When LiC$_2$Se$_2$ (C2/m) is calculated with hybrid DFT (HSE06), the unit cell volume is 433.9 Å³, the number of atoms in the cell is 20 and the volume per atom is 21.70 Å³.
When Zr$_2$CoNiPb$_2$ (P$\bar{4}$m2) is calculated with WC, the volume of the unit cell (Z = 1) is 117.7 Å³ and the volume per atom is 19.62 Å³.
We ran r²SCAN+rVV10 on CsCu2NbS4 (P2221) and found that its unit cell volume is 438.6 Å³ and its number of formula units Z is 2.
When FeCo2Ga (Fm-3m) is calculated with DFT (r2SCAN), the unit cell volume is 182.1 Å³ and the number of atoms in the cell is 16.
We ran DFT (r2SCAN) on TlP6Cl (Cc) and found that its volume of the conventional unit cell is 763.5 Å³ and its number of atoms in the cell is 32.
We ran r²SCAN+rVV10 on CaRh$_2$Si$_2$ (I4/mmm) and found that its cell volume V (Z = 2) is 164.6 Å³.
When hexagonal close-packed platinum is calculated with DFT-PBEsol, the unit cell volume (2 atoms) is 30.26 Å³ and the volume per atom is 15.13 Å³.
We ran DFT-PBEsol on AgGeP (R3m) and found that its unit cell volume (hexagonal axes) is 166.6 Å³ and its number of formula units Z is 3.
When copper(II) selenide (F$\bar{4}$3m) is calculated with rev-vdW-DF2, the volume of the unit cell is 163.7 Å³, the number of formula units Z is 4 and the volume per atom is 20.46 Å³.
When Ti$_2$Os$_4$SnGe (P4/mmm) is calculated with DFT (r2SCAN), the unit cell volume is 118.6 Å³ and the number of formula units Z is 1.
When platinum disulfide (Pnnm) is calculated with DFT-PBEsol, the unit cell volume is 105.8 Å³ and the number of formula units Z is 2.
When titanium orthosilicate (C2) is calculated with r²SCAN+SOC, the volume of the conventional unit cell (Z = 4) is 420.0 Å³ and the volume per atom is 17.50 Å³.
When YbZn2 (Imma) is calculated with DFT (r2SCAN), the cell volume V is 235.2 Å³, the number of atoms in the cell is 12 and the volume per atom is 19.60 Å³.
We ran hybrid DFT (HSE06) on CuGaTe2 (P-4m2) and found that its unit cell volume is 110.4 Å³ and its number of formula units Z is 1.
We ran r²SCAN+U+rVV10 on Ni6GeO8 (Cmmm) and found that its conventional cell volume is 284.7 Å³ and its number of atoms in the cell is 30.
When Ru$_2$WO$_6$ (Pmn2$_1$) is calculated with r²SCAN+U, the volume of the unit cell (Z = 2) is 198.4 Å³.
We ran rev-vdW-DF2 on TaMoS$_4$ (P$\bar{6}$m2) and found that its unit cell volume (Z = 1) is 111.7 Å³.
We ran DFT-PBE on ordered Mg$_{0.25}$Cd$_{0.25}$Zn$_{0.5}$O (Pm) and found that its cell volume V is 107.3 Å³ and its number of atoms in the cell is 8.
When Ti2HfVGe2 (P-4m2) is calculated with DFT-PBEsol, the cell volume V (Z = 1) is 97.25 Å³ and the volume per atom is 16.21 Å³.
When ordered SnTe$_{0.5}$S$_{0.5}$ (P4/mmm) is calculated with SCAN, the volume of the conventional unit cell is 113.6 Å³ and the number of atoms in the cell is 4.
When Pt$_2$Rh (I4/mmm) is calculated with hybrid DFT (HSE06), the conventional cell volume is 87.62 Å³ and the number of formula units Z is 2.
We ran DFT-PBEsol on Pb$_5$Se$_4$Te (C2/m) and found that its unit-cell volume is 587.3 Å³ and its number of formula units Z is 2.
When lithium scandium tetrafluoride (P2/c) is calculated with DFT (r2SCAN), the volume of the unit cell is 134.3 Å³ and the number of formula units Z is 2.
We ran LAK on YBiO$_3$ (R3c) and found that its conventional cell volume (hexagonal axes) is 496.4 Å³ and its number of formula units Z is 6.